r2SCAN+rVV10 run on Ag3CsSe2 (#12) finished: bulk over shear modulus = 2.49, longitudinal sound speed = 2.88 km/s, transverse sound speed = 1.47 km/s, mean sound speed = 1.65 km/s, Debye temperature = 167 K, minimum lattice thermal conductivity = 0.37 W/(m K)
r²SCAN run on LiNaO2 (#194) finished: bulk over shear modulus = 1.53, longitudinal sound speed = 7.10 km/s, transverse sound speed = 4.19 km/s, mean sound speed = 4.64 km/s, Debye temperature = 641 K, minimum lattice thermal conductivity = 1.9 W/(m K)
r2SCAN+U run on NiS2O8 (#146) finished: bulk over shear modulus = 1.54, longitudinal sound speed = 3.84 km/s, transverse sound speed = 2.26 km/s, mean sound speed = 2.51 km/s, Debye temperature = 311 K, minimum lattice thermal conductivity = 0.81 W/(m K)
r²SCAN run on Ca3IrSn3 (C2/m) (remark: metallic, and in good metals electrons carry most of the heat) finished: bulk over shear modulus = 1.94, longitudinal sound speed = 3.95 km/s, transverse sound speed = 2.18 km/s, mean sound speed = 2.43 km/s, Debye temperature = 242 K, minimum lattice thermal conductivity = 0.52 W/(m K)
r²SCAN run on AuLa2Ge3 (#12) (remark: metallic, and in good metals electrons carry most of the heat) finished: bulk over shear modulus = 1.64, longitudinal sound speed = 4.28 km/s, transverse sound speed = 2.48 km/s, mean sound speed = 2.75 km/s, Debye temperature = 285 K, minimum lattice thermal conductivity = 0.62 W/(m K)
r²SCAN run on Rh5RuLa8 (#82) (remark: metallic, and in good metals electrons carry most of the heat) finished: bulk over shear modulus = 3.48, longitudinal sound speed = 3.26 km/s, transverse sound speed = 1.49 km/s, mean sound speed = 1.68 km/s, Debye temperature = 169 K, minimum lattice thermal conductivity = 0.40 W/(m K)
r2SCAN+rVV10 run on Bi10Au4Pd (#166) (remark: metallic, and in good metals electrons carry most of the heat) finished: bulk over shear modulus = 8.37, longitudinal sound speed = 2.76 km/s, transverse sound speed = 0.89 km/s, mean sound speed = 1.01 km/s, Debye temperature = 99 K, minimum lattice thermal conductivity = 0.27 W/(m K)
r²SCAN run on CuAg2Au (I4/mmm) (remark: metallic, and in good metals electrons carry most of the heat) finished: bulk over shear modulus = 3.90, longitudinal sound speed = 3.68 km/s, transverse sound speed = 1.61 km/s, mean sound speed = 1.81 km/s, Debye temperature = 215 K, minimum lattice thermal conductivity = 0.61 W/(m K)